DFT results

Crystal, Method, Remark, Result
MoSe2(0001) on top of SnO2(101), r²SCAN+rVV10, -, work of separation per unit area 0.476 J/m2; d_min (film–substrate) 2.96 Å; dipole potential step across the interface -0.684 eV
Tl2O(0001) on top of Rb2S(111), r²SCAN+rVV10, -, work of separation per unit area 0.20 J/m2; d_min (film–substrate) 3.58 Å; dipole potential step across the interface 1.17 eV
hexagonal MoS2(0001) on top of Ge2As2Te5(0001), r²SCAN+rVV10, -, work of separation per unit area 0.30 J/m2; d_min (film–substrate) 3.56 Å; dipole potential step across the interface 0.15 eV
Mo3B2(201) on top of CoO(100), r²SCAN+rVV10, this method failed a lab check: work of separation, work of separation per unit area 2.13 J/m2
SnF3(100) on top of tetragonal BaTiO3(100), r²SCAN+rVV10, -, work of separation per unit area 0.975 J/m2; d_min (film–substrate) 1.96 Å; dipole potential step across the interface 1.81 eV
P-31m Ta2N(0001) on Fm-3m Ir(111), r²SCAN+rVV10, -, work of separation per unit area 6.90 J/m2; d_min (film–substrate) 2.48 Å; work function difference (Ta2N minus Ir) -0.751 eV
Hf2Si(001) on top of RbHgF3(100), r²SCAN+rVV10, this method failed a lab check: work of separation, work of separation per unit area 5.15 J/m2
Fm-3m ScS(100) on Pnma TiB(001), r²SCAN+rVV10, -, work of separation per unit area 2.13 J/m2; d_min (film–substrate) 2.37 Å; work function difference (ScS minus TiB) -1.11 eV